Computed values

r²SCAN predicts that tetragonal Cr2Si (I4/mcm, #140) has a cell volume V (12 atoms) of 162.2 Å³ and a volume per atom of 13.52 Å³.

r²SCAN predicts that tetragonal LaRuGe (P4/nmm, #129) has a cell volume V (Z = 2) of 133.2 Å³ and a volume per atom of 22.20 Å³.

GGA-PBEsol gives cubic MgLiSn (F-43m, #216) a cell volume V (12 atoms) of 256.9 Å³.

r²SCAN gives CaMgAu5 (I-4m2) a cell volume V (14 atoms) of 271.7 Å³.

r²SCAN predicts that AlN has a cell volume V of 41.55 Å³ and a number of atoms in the cell of 4.

rev-vdW-DF2 gives ε-GaSe a cell volume V (Z = 4) of 200.1 Å³.

PET-OMAD-S (machine-learned potential) predicts that monoclinic Cu3AgCd2Si2Te8 (C2, #5) has a cell volume V of 903.4 Å³ and a number of atoms in the cell of 32.

DFT-LDA gives ScLuAl2O6 (I-42m) a cell volume V of 186.4 Å³, a number of formula units Z of 2 and a volume per atom of 9.319 Å³.

r²SCAN+U+rVV10 predicts that monoclinic Ca3MnBr2Cl6 (C2/m, #12) has a cell volume V (Z = 2) of 655.0 Å³ and a volume per atom of 27.29 Å³.

HSE predicts that orthorhombic ZnGeP2 (Pna21, #33) has a cell volume V (Z = 4) of 322.2 Å³.

DFT-LDA gives monoclinic YSc2N3 (C2/m, #12) a cell volume V of 287.1 Å³ and a number of atoms in the cell of 24.

LAK predicts that Ba2H3Br (P-3m1) has a cell volume V (Z = 1) of 134.8 Å³.

HSEsol+SOC predicts that orthorhombic La2Li2HfZrPt4 (C222, #21) has a cell volume V of 406.9 Å³ and a number of formula units Z of 2.

r²SCAN gives triclinic Pt7Mn4 (P-1, #2) (remark: not the ground state) a cell volume V of 166.6 Å³ and a number of formula units Z of 1.

PET-OMat-S+D3(BJ) (machine-learned potential) predicts that orthorhombic WMoS3Se (Pmn21, #31) has a cell volume V (12 atoms) of 217.8 Å³.

rSCAN predicts that monoclinic SnGeTe2 (Cm, #8) has a cell volume V of 244.8 Å³ and a number of formula units Z of 2.

MACE-MPA-0 (machine-learned potential) predicts that L12 Fe3Pt (Pm-3m) has a cell volume V of 52.37 Å³ and a number of atoms in the cell of 4.

MACE-MPA-0 (machine-learned potential) gives monoclinic Y2ScGaN4 (Cm, #8) a cell volume V of 209.1 Å³, a number of atoms in the cell of 16 and a volume per atom of 13.07 Å³.

HSEsol gives orthorhombic Cd4TeS3 (Pmn21, #31) a cell volume V of 427.5 Å³, a number of atoms in the cell of 16 and a volume per atom of 26.72 Å³.

SCAN+rVV10 predicts that monoclinic MgSe2 (C2/m, #12) has a cell volume V of 145.1 Å³ and a number of atoms in the cell of 6.

r²SCAN+D3(BJ) gives trigonal SrMg7O8 (P3m1, #156) a cell volume V (16 atoms) of 203.2 Å³.

PET-OMat-S (machine-learned potential) predicts that hexagonal TiTaInC (P63mc, #186) has a cell volume V of 123.8 Å³, a number of atoms in the cell of 8 and a volume per atom of 15.47 Å³.

GGA-PBE gives hexagonal ReC2 (P63/mmc, #194) a cell volume V of 58.06 Å³ and a number of formula units Z of 2.

vdW-DF3-opt2 predicts that Na2Cd2F4BrCl (I4mm) has a cell volume V (Z = 2) of 400.3 Å³.